GaAlN2 (R3m) by PET-OMAD-S (machine-learned potential) -> volume of the conventional unit cell (hexagonal axes, 12 atoms) 131.2 Å³
C1 N1 Ta1 Ti1 (Pmm2) by DFT (LDA) -> unit cell volume (Z = 1) 41.24 Å³
Ag2 S3 (Fdd2) by r2SCAN+rVV10 -> unit cell volume (Z = 8) 892.8 Å³, volume per atom 22.32 Å³
LiBC (P63/mmc) by DFT-r2SCAN -> conventional cell volume 45.59 Å³, number of formula units Z 2
Co8 Fe1 (I4/mmm) by DFT-PBEsol -> unit cell volume 188.7 Å³, number of atoms in the cell 18
Mo1 P2 S2 (P3m1) by r2SCAN+rVV10 -> unit cell volume 97.05 Å³, number of formula units Z 1
Al3 Cs1 Cu1 Si1 (P4/nmm) by r2SCAN+rVV10 -> unit cell volume (Z = 2) 258.2 Å³
Bi4 Ge5 Te11 (R-3m) by r2SCAN+D4 -> conventional cell volume (hexagonal axes, 60 atoms) 1848 Å³
Pb2SeTe (R-3m) by PET-MAD-S 1.6 (machine-learned potential) -> unit-cell volume (hexagonal axes) 388.6 Å³, number of atoms in the cell 12
Cr2 Se6 V3 (R-3) by DFT-r2SCAN -> volume of the unit cell (hexagonal axes, Z = 3) 636.2 Å³
Nb2 Ta1 W2 Zr1 (Pmma) by DFT (LDA) -> cell volume V (12 atoms) 213.6 Å³, volume per atom 17.80 Å³
LiNbO3-type MgSnO3 by DFT-HSE06 -> cell volume (hexagonal axes, 30 atoms) 332.1 Å³